1. ScRh2Ge in I4/mmm: DFT (r2SCAN) unit-cell volume 119.0 Å³, number of atoms in the cell 8
2. Cs2ZnTe2 in Ibam: r2SCAN+rVV10 unit cell volume (20 atoms) 838.0 Å³
3. Mg2InSbN4 in Pmn21: r2SCANh unit cell volume (16 atoms) 221.0 Å³
4. BeHgS2 in R3m: PET-MAD-S 1.6 (machine-learned potential) volume of the conventional unit cell (hexagonal axes, Z = 3) 235.6 Å³
5. Cs3Cl2Br in Immm: PET-MAD-S 1.6 (machine-learned potential) volume of the conventional unit cell (12 atoms) 535.8 Å³, volume per atom 44.65 Å³
6. KInSiSe3 in P-1: r2SCAN+rVV10 unit cell volume (12 atoms) 348.2 Å³
7. CsGeI2Br in Pmmm: PET-OMat-S (machine-learned potential) cell volume V 203.9 Å³, number of atoms in the cell 5
8. AuAg2Zn in C2/m: DFT (LDA) cell volume V (8 atoms) 124.3 Å³
9. EuPtIn in Pnma: DFT-PBE unit cell volume (12 atoms) 285.2 Å³
10. CuHg2AlS4 in I-42m: DFT (r2SCAN) unit-cell volume (16 atoms) 350.2 Å³
11. Mg2SnPb3As4 in Pm: DFT-PBEsol unit cell volume (10 atoms) 253.0 Å³, volume per atom 25.30 Å³
12. Mn3Co2IrSi6 in C2/m: SevenNet-0 (machine-learned potential) volume of the conventional unit cell (Z = 2) 275.3 Å³, volume per atom 11.47 Å³
13. Ga3In2N5 in R-3m: DFT-PBE unit-cell volume (hexagonal axes, 30 atoms) 331.1 Å³
14. ScBiRu2O6 in P4/mmm: DFT-PBE unit-cell volume 122.8 Å³, number of atoms in the cell 10
15. Be20PoS19 in I-4: DFT (r2SCAN) volume of the conventional unit cell (Z = 2) 1194 Å³
16. Cd3Zn3STe5 in P3m1: DFT (r2SCAN) cell volume V (12 atoms) 361.9 Å³